Computed values

Within r2SCAN, Li4YbMg4 [I4/mmm] is found to have a total magnetic moment per formula unit of 0.00 μB.